## Li1 Sn1 Te2 Tl1 (space group No. 12)
HSE06 results
computed lowest direct bandgap: 1.29 eV
computed electronic band gap E_g with SOC included: 0.70 eV
computed lowest direct energy gap with spin–orbit effects: 1.10 eV